{"compound": "SrMnGaP", "space_group": "P4/nmm", "method": "r²SCAN+rVV10", "mean atomic volume [Å^3/atom]": 22}